Simulation summary

DFT (r2SCAN) predicts that Sr2Ca2In2N [I4_1/amd, tetragonal] has a convex hull distance ΔE_hull of 10 meV per atom, an E_coh of 3.19 eV atom⁻¹, a DOS at EF of 0.31 per eV per atom, a γ_bare of 5.18 mJ/(mol K²) and a mass per unit volume of 4.30 g/cm^3.

r²SCAN+rVV10 predicts that Rb3Ce2SnS6 [C2/m] has a convex hull distance ΔE_hull of 27 meV per atom, an E_coh of 4.48 eV atom⁻¹, a DOS at EF of 0.93 per eV per atom, a γ_bare of 26.3 mJ/(mol K²), a mass per unit volume of 4.08 g/cm^3 and a spin-orbit-corrected formation energy per atom of -1.715 eV atom⁻¹.

DFT (r2SCAN) gives La2Sc2In2O [I4/mmm, tetragonal] a convex hull distance ΔE_hull of 0.0 meV per atom, an E_coh of 4.73 eV atom⁻¹, a DOS at EF of 0.26 per eV per atom, a γ_bare of 4.27 mJ/(mol K²) and a mass per unit volume of 5.84 g/cm^3.

DFT (r2SCAN) predicts that Ta4Nb5Pd [P4/mmm, tetragonal] has a convex hull distance ΔE_hull of 53 meV per atom, an E_coh of 6.85 eV atom⁻¹, a DOS at EF of 1.07 per eV per atom, a γ_bare of 25.3 mJ/(mol K²), a mass per unit volume of 12.12 g/cm^3 and a spin-orbit-corrected formation energy per atom of -0.047 eV atom⁻¹.

DFT (r2SCAN) predicts that PdAg5 [Immm, orthorhombic] has a convex hull distance ΔE_hull of 80 meV per atom, an E_coh of 3.05 eV atom⁻¹, a DOS at EF of 0.26 per eV per atom, a γ_bare of 3.66 mJ/(mol K²) and a mass per unit volume of 10.41 g/cm^3.

DFT (r2SCAN) predicts that CoNi3Si4 [P2_1/m, monoclinic] has a convex hull distance ΔE_hull of 9 meV per atom, an E_coh of 5.14 eV atom⁻¹, a DOS at EF of 0.26 per eV per atom, a γ_bare of 4.88 mJ/(mol K²) and a mass per unit volume of 6.11 g/cm^3.

DFT (r2SCAN) gives Sc2Mg3In [Fmmm, orthorhombic] a convex hull distance ΔE_hull of 58 meV per atom, an E_coh of 2.78 eV atom⁻¹, a DOS at EF of 0.69 per eV per atom, a γ_bare of 9.78 mJ/(mol K²) and a mass per unit volume of 3.37 g/cm^3.

DFT (r2SCAN) predicts that Zr6ZnSn2 [P-62m, hexagonal] has a convex hull distance ΔE_hull of 17 meV per atom, an E_coh of 5.12 eV atom⁻¹, a DOS at EF of 0.93 per eV per atom, a γ_bare of 19.80 mJ/(mol K²), a mass per unit volume of 7.07 g/cm^3 and a spin-orbit-corrected formation energy per atom of -0.438 eV atom⁻¹.

DFT (r2SCAN) predicts that LaY2Ga [P4/mmm, tetragonal] has a convex hull distance ΔE_hull of 73 meV per atom, an E_coh of 4.09 eV atom⁻¹, a DOS at EF of 0.55 per eV per atom, a γ_bare of 5.20 mJ/(mol K²) and a mass per unit volume of 5.54 g/cm^3.

DFT (r2SCAN) predicts that CuAu4ZnAl2 [R-3m, rhombohedral] has a convex hull distance ΔE_hull of 32 meV per atom, an E_coh of 3.54 eV atom⁻¹, a DOS at EF of 0.22 per eV per atom, a γ_bare of 4.08 mJ/(mol K²), a mass per unit volume of 13.05 g/cm^3 and a spin-orbit-corrected formation energy per atom of -0.280 eV atom⁻¹.

DFT (r2SCAN) gives Ti6GaSi [P-6m2, hexagonal] a convex hull distance ΔE_hull of 25 meV per atom, an E_coh of 4.87 eV atom⁻¹, a DOS at EF of 0.57 per eV per atom, a γ_bare of 10.72 mJ/(mol K²) and a mass per unit volume of 5.06 g/cm^3.

DFT (r2SCAN) gives U3HfZr2N6 [C2/m, monoclinic] a convex hull distance ΔE_hull of 1 meV per atom, an E_coh of 7.03 eV atom⁻¹, a DOS at EF of 0.36 per eV per atom, a γ_bare of 10.2 mJ/(mol K²), a mass per unit volume of 12.09 g/cm^3 and a spin-orbit-corrected formation energy per atom of -1.796 eV atom⁻¹.

DFT (r2SCAN) predicts that ZrCoPtIn [F-43m] has a convex hull distance ΔE_hull of 37 meV per atom, an E_coh of 5.29 eV atom⁻¹, a DOS at EF of 0.27 per eV per atom, a γ_bare of 2.52 mJ/(mol K²), a mass per unit volume of 11.2 g/cm^3 and a spin-orbit-corrected formation energy per atom of -0.655 eV atom⁻¹.

DFT (r2SCAN) gives fcc scandium trihydride (ScH3) a convex hull distance ΔE_hull of 114 meV per atom, an E_coh of 3.25 eV atom⁻¹, a DOS at EF of 0.19 per eV per atom, a γ_bare of 1.80 mJ/(mol K²) and a mass per unit volume of 2.98 g/cm^3.

DFT (r2SCAN) predicts that Rh2PtSb [P4/mmm, tetragonal] has a convex hull distance ΔE_hull of 14 meV per atom, an E_coh of 5.05 eV atom⁻¹, a DOS at EF of 0.66 per eV per atom, a γ_bare of 6.24 mJ/(mol K²), a mass per unit volume of 13.98 g/cm^3 and a spin-orbit-corrected formation energy per atom of -0.263 eV atom⁻¹.

DFT (r2SCAN) gives Li2MgRh2O6 [C2/m, monoclinic] a convex hull distance ΔE_hull of 62 meV per atom, an E_coh of 4.59 eV atom⁻¹, a DOS at EF of 0.14 per eV per atom, a γ_bare of 3.5 mJ/(mol K²) and a mass per unit volume of 5.12 g/cm^3.